Ba2Mg4Ge3Bi (P-4m2)
functional: r²SCAN
convex hull distance ΔE_hull: 75 meV/atom
energy of cohesion: 3.03 eV/atom
density of states at the Fermi level: 0.15 per eV per atom
Sommerfeld parameter γ from the bare DOS at EF: 3.6 mJ/(mol K²)
D_calc: 5.03 g/cm^3
SOC-corrected formation energy: -0.545 eV/atom

orthorhombic perovskite CaVO3
functional: harmonic phonons in HSE06 (with PBEsol+U's Born charges)
vibrational entropy at 298 K (HSE06): 91.5 J/(mol K)
heat capacity at 298 K in the harmonic approximation (HSE06): 96.5 J/(mol K)
HSE06 ratio of the top to the bottom of the first phonon gap (1 if gapless): 1.12
HSE06 hybrid-functional frequency of the top Gamma-point mode excluding the LO shift: 838 1/cm
largest imaginary phonon frequency (HSE06, given as negative, 0 if none): 0 1/cm
lowest HSE06 optical phonon frequency at Γ (negative if imaginary): 108 1/cm